Calculated properties

r²SCAN run on Fe2PdSi2 (space group C2/m, #12) finished: ρ_calc = 6.74 g/cc, energy above the convex hull of competing phases = 245 meV atom⁻¹, E_coh = 4.69 eV per atom
r²SCAN run on ZrRuC (space group P-62m, #189) finished: formation energy = -0.34 eV per atom
r²SCAN run on Sc4MgO (space group C2/c, #15) finished: magnetic moment per atom = 0.30 μB per atom
r²SCAN+U run on NaCaCeF6 (space group P3, #143) finished: magnetic moment per atom = 0.00 μB per atom
LDA run on SrAu2Te2 (space group I4/mmm, #139) finished: lowest optical-branch frequency at the BZ center (negative for an imaginary mode) = 29.67 1/cm
r²SCAN+rVV10 run on amorphous Al34Ge31Si30Sr5 oxide (remark: a learned potential made the glass) finished: electronic contribution to the dielectric constant = 2.55, static dielectric constant = 6.04
PBEsol run on CdGeN2 (space group I-42d, #122) finished: average electron effective mass = 0.12 m_e
r²SCAN run on Ca2MnWO6 (space group R3, #146) finished: elastic bulk modulus = 122 GPa, shear modulus = 55 GPa, E = 144 GPa
r²SCAN run on Y3As2P (space group P-3m1, #164) finished: D(EF) = 0.077 per eV per atom
r²SCAN+rVV10 run on BaMg2P2 (space group P-3m1, #164), (0001)-oriented surface, half a plane of Ba termination above P (remark: The ionisation energy lies outside the usual range, so it may be wrong) finished: surface energy γ = 1.05 J/m²
r²SCAN+rVV10 run on Ca3BiP (space group R-3c, #167) finished: Ca–P nearest-neighbor distance = 2.76 Å, Ca–Bi nearest-neighbor distance = 3.22 Å
r²SCAN run on MnRhIr4 (space group C2/m, #12) finished: slope of ln(magnetic moment) vs. ln(volume) = 1.06, bulk modulus (K) = 299 GPa
r²SCAN run on TlCrS2 (space group R3m, #160) finished: TC = 66 K, mean-field transition temperature TMF = 185 K, Weiss temperature = 185 K, magnon bandwidth = 49 meV; vs measured: TlCrS2 (phase not stated): Curie temperature 125 K (powder), Curie-Weiss temperature 120 K (powder, magnetic susceptibility)
r²SCAN and r²SCAN+rVV10 run on GaSiAsSe (space group P3m1) (remark: signs depend on the cell's orientation) finished: electro-optic coefficient r51 = -0.47 pm/V, electro-optic coefficient r13 = -0.28 pm/V, electro-optic coefficient r22 = -0.11 pm/V, electro-optic coefficient r33 = 0.07 pm/V
r²SCAN run on Sr2NiRhGa4 (space group Amm2, #38) finished: shear modulus = 33.0 GPa, E = 84.3 GPa, Poisson ratio (ν) = 0.28, ρ_calc = 6.18 g/cc, bulk modulus (K) = 60.4 GPa, universal anisotropy index A^U = 0.72
r²SCAN run on LaZn2Ga2 (space group P4/nmm, #129) finished: D(EF) = 0.29 per eV per atom
HSE06 run on non-crystalline SiO2, point defect Bi_Si, site average (remark: this method missed its lab check; a learned potential made the glass; HSE06 spreads holes too much in silica) finished: vertical transition level (+1 → 0) relative to the valence band maximum = 4.36 eV, +1 → 0 charge transition level below the conduction band bottom, atoms fixed in the relaxed structure of charge state +1 = 3.14 eV, vertical transition level (0 → +1) relative to the valence band maximum = 0.08 eV, 0 → +1 charge transition level below the conduction band bottom, atoms fixed in the relaxed structure of charge state 0 = 7.42 eV, vertical transition level (0 → -1) relative to the valence band maximum = 4.45 eV, 0 → -1 charge transition level below the conduction band bottom, atoms fixed in the relaxed structure of charge state 0 = 3.05 eV
r²SCAN+rVV10 run on Zr5P2S4 (space group R-3m, #166) finished: P-site Vzz = -0.07 ×10²¹ V/m², electric field gradient asymmetry η at the phosphorus nucleus = 0.00
r²SCAN run on TaGe2 (space group Pnma) finished: theoretical energy gap = 0.00 eV; vs measured: TaGe2 (phase not stated): band gap 0 eV (metallic, no gap)
r²SCAN+rVV10 with HSE06 band edges run on I-copper tungsten sulfide (space group #121), substitutional neodymium impurity at the copper site, defect formation energy minimized over growth conditions (remark: further charges may be stable) finished: formation energy at the VBM for charge state +2 = 1.29 eV, formation energy at the VBM for charge state +1 = 2.36 eV, formation energy at the VBM for charge state 0 = 4.28 eV
r²SCAN+rVV10 run on C22H16N6O10Zn (space group P-1, #2) finished: N 2p orbital occupancy per atom = 2.9, occupied N 2p band center relative to the valence band maximum = -5.01 eV, H 1s orbital occupancy per atom = 0.6, occupied H 1s band center relative to the valence band maximum = -5.99 eV
r²SCAN run on MgAl2GeN4 (space group I-42m, #121), 600 K finished: frequency at 50% cumulative lattice thermal conductivity = 136 1/cm, frequency at 90% cumulative lattice thermal conductivity = 343 1/cm
r²SCAN run on MgCoP (space group Pnma) finished: slope of ln(magnetic moment) vs. ln(volume) = 5.52, bulk modulus (K) = 132 GPa
r²SCAN run on Rh4CuZnGa2 (space group P4/mmm, #123) finished: formation energy = -0.54 eV per atom